Computed values

According to r²SCAN+rVV10, monoclinic Y₄PtAuSe₂ (yttrium platinum gold selenide) in P2/m has a free-carrier plasma energy without interband screening of 3.39 eV, a minimum unscreened plasma energy over polarizations of 3.17 eV, a lowest plasmon excitation energy of 12.48 eV, an opaque-surface solar absorptance α_sol of 54 %, a VLT (10 nm film) of 55 % and a hyperbolic window width of 0.00 eV.
At the r²SCAN+U level, hexagonal Sr₄Mn₃Ge₃O₁₅ in P6₃/m shows a free-carrier plasma energy without interband screening of 0.74 eV, a minimum unscreened plasma energy over polarizations of 0.63 eV, a lowest plasmon excitation energy of 0.71 eV, an above-plasmon transparency window width of 0.99 eV, an opaque-surface solar absorptance α_sol of 88 % and a VLT (10 nm film) of 91 %.
At the r2SCAN meta-GGA level, cubic Ni-Pt-Zn-In compound NiPtZnIn in F4̄3m shows a free-carrier plasma energy without interband screening of 7.17 eV, a lowest plasmon excitation energy of 12.70 eV, an opaque-surface solar absorptance α_sol of 36 %, a VLT (10 nm film) of 30 % and an interband ε2 averaged over 800–2500 nm of 7.9.
At the r2SCAN meta-GGA level, tetragonal ScMnRu₂C (scandium manganese ruthenium carbide) in P4/mmm shows a free-carrier plasma energy without interband screening of 3.59 eV, a minimum unscreened plasma energy over polarizations of 3.19 eV, a lowest plasmon excitation energy of 11.45 eV, an opaque-surface solar absorptance α_sol of 47 %, a VLT (10 nm film) of 19 % and a hyperbolic window width of 0.00 eV.
According to r2SCAN meta-GGA, tetragonal Mg-Rh-Ir compound Mg₅Rh₄Ir in P4/mmm has a free-carrier plasma energy without interband screening of 7.10 eV, a minimum unscreened plasma energy over polarizations of 6.68 eV, a lowest plasmon excitation energy of 15.39 eV, a quasi-static Q_LSPR (−ε1/ε2) at 633 nm of 0.64, an opaque-surface solar absorptance α_sol of 29 % and a VLT (10 nm film) of 39 %.
At the r2SCAN meta-GGA level, monoclinic La-Pt-Ga compound La₂PtGa₂ in C2/m shows a free-carrier plasma energy without interband screening of 2.75 eV, a minimum unscreened plasma energy over polarizations of 1.88 eV, a lowest plasmon excitation energy of 12.71 eV, a quasi-static Q_LSPR (−ε1/ε2) at 633 nm of 0.28, an opaque-surface solar absorptance α_sol of 43 % and a VLT (10 nm film) of 36 %.
At the r2SCAN meta-GGA level, tetragonal NbNi₆Te₂ (niobium nickel telluride) in I4mm shows a free-carrier plasma energy without interband screening of 3.01 eV, a minimum unscreened plasma energy over polarizations of 2.01 eV, a lowest plasmon excitation energy of 16.83 eV, a quasi-static Q_LSPR (−ε1/ε2) at 633 nm of 0.02, an opaque-surface solar absorptance α_sol of 41 % and a VLT (10 nm film) of 20 %.
At the r2SCAN meta-GGA level, orthorhombic Zr₆AuC₄ (zirconium gold carbide) in Cmcm shows a free-carrier plasma energy without interband screening of 2.68 eV, a minimum unscreened plasma energy over polarizations of 1.59 eV, a lowest plasmon excitation energy of 16.19 eV, an opaque-surface solar absorptance α_sol of 49 %, a VLT (10 nm film) of 33 % and a hyperbolic window width of 0.00 eV.